With r2SCAN+U, we obtain for Ni₂Mn₃O₈ (C2/m) a Pugh's ratio B/G of 1.95, a longitudinal sound velocity of 7.10 km/s, a transverse speed of sound of 3.92 km/s, a Debye-averaged speed of sound of 4.37 km/s, a TD of 604 K and a minimum lattice thermal conductivity κ_min of 1.8 W/(m·K).

Calculations on TiPdZnIn (F-43m) with DFT (r2SCAN) (remark: metallic, and in good metals electrons carry most of the heat) yield a Pugh's ratio B/G of 5.11, a longitudinal sound velocity of 4.43 km/s, a transverse speed of sound of 1.75 km/s, a Debye-averaged speed of sound of 1.98 km/s, a TD of 232 K and a minimum lattice thermal conductivity κ_min of 0.68 W/(m·K).

Calculations on sinkankasite MnAl(HPO₄)₂(OH)·6H₂O with r2SCAN+U+rVV10 yield a Pugh's ratio B/G of 1.75, a longitudinal sound velocity of 5.84 km/s, a transverse speed of sound of 3.33 km/s, a Debye-averaged speed of sound of 3.70 km/s, a TD of 540 K and a minimum lattice thermal conductivity κ_min of 1.7 W/(m·K).

With DFT (r2SCAN), we obtain for I₂O₅ (P2₁/c) a Pugh's ratio B/G of 1.43, a longitudinal sound velocity of 3.10 km/s, a transverse speed of sound of 1.87 km/s, a Debye-averaged speed of sound of 2.07 km/s, a TD of 246 K and a minimum lattice thermal conductivity κ_min of 0.61 W/(m·K).

With DFT (r2SCAN), we obtain for SrMg₄Si₃ (P4/mmm) (remark: metallic, and in good metals electrons carry most of the heat) a Pugh's ratio B/G of 1.23, a longitudinal sound velocity of 6.86 km/s, a transverse speed of sound of 4.29 km/s, a Debye-averaged speed of sound of 4.72 km/s, a TD of 502 K and a minimum lattice thermal conductivity κ_min of 1.1 W/(m·K).